First-principles data

We ran r2SCAN+D3(BJ) on LiAuSb [P-43m] and found that its unit cell volume is 259.3 Å³ and its number of formula units Z is 4.
We ran SevenNet-l3i5 (machine-learned potential) on Pb3HfZr2O9 [P4/mmm] and found that its conventional cell volume is 221.0 Å³ and its number of formula units Z is 1.